Computed values

AsO2F (C2/m) / r²SCAN / total magnetic moment 0.00 μB/formula unit
ZnFeO2 (Amm2) / r2SCAN+U / total magnetic moment 0.00 μB/formula unit
ZnAl2O4 spinel / r²SCAN / total spin moment 0.00 μB/formula unit
Fe3N2 (I4/mmm) / GGA-PBEsol (remark: not the ground state) / net moment 0.00 μB/formula unit
KZr2Te6 (Immm) / r2SCAN+rVV10 / total spin moment 0.00 μB per formula unit
Co21Sn2B6 (Fm-3m) / GGA-PBEsol / total magnetic moment 19.10 μB/formula unit
Mn3Ru3Sn2Ge (P-62m) / r²SCAN / magnetic moment 12.95 μB per formula unit
TiTaN (P4/nmm) / r²SCAN / magnetic moment per formula unit 0.00 μB
Mn2AlB2 MAB phase (Cmmm) / GGA-PBEsol (remark: other calculations of this phase find no net moment) / net magnetic moment 0.67 μB per formula unit
Ba2SrNiO4 (C2/c) / HSE (remark: another spin order may be lower) / total magnetization 2.0 μB per formula unit
RbScFeN2 (P-4m2) / GGA-PBEsol (remark: not the ground state) / total magnetic moment 2.26 μB per formula unit
CdTiO3 (Pnma) / HSE / total magnetic moment per formula unit 0.00 μB